Simulation summary

Compound, Space group, Theory, Result
monoclinic Ga₂InAs₂Sb, Cm, DFT (PBEsol), unit cell volume (Z = 4) 635.9 Å³
monoclinic BiCdRbBr₂Cl₄, C2, DFT (r2SCAN), unit cell volume (Z = 2) 629.8 Å³
monoclinic Al₃Ga₃ScN₇, Cm, DFT (PBEsol), unit cell volume (28 atoms) 318.2 Å³; volume per atom 11.36 Å³
trigonal Zn₂Hg₂S₃Se, P3m1, DFT (PBE), unit cell volume 389.0 Å³; number of atoms in the cell 16
cubic PdFr₂F₆, Fm3̄m, DFT (r2SCAN), unit cell volume (36 atoms) 773.1 Å³; volume per atom 21.47 Å³
orthorhombic AlInSc₂N₄, Pmmm, DFT (PBEsol), unit cell volume 87.11 Å³; number of formula units Z 1; volume per atom 10.89 Å³
orthorhombic Bi₂TeO₆, Cmce, HSE06+D3, unit cell volume (Z = 4) 466.9 Å³
orthorhombic copper germanium sulfide, Imm2, DFT (r2SCAN), unit cell volume 219.6 Å³; number of atoms in the cell 12
tetragonal SnNiAu₂, P4/mmm, MS-B86bl, unit cell volume 65.82 Å³; number of formula units Z 1
orthorhombic Hf₂PbCaO₆, Pmm2, MACE-MPA-0 (machine-learned potential), unit cell volume 143.3 Å³; number of atoms in the cell 10
trigonal SnGeSi₂S₈, P3, DFT (r2SCAN), unit cell volume 372.9 Å³; number of formula units Z 1
tetragonal TiSnPb₂O₆, P4/mmm, MACE-MPA-0 (machine-learned potential), unit cell volume 132.4 Å³; number of atoms in the cell 10; volume per atom 13.24 Å³